formula	theory	electron mean free path at 300 K [nm]
cubic zirconium carbide	phonons alone in PBEsol, at 300 K	21.6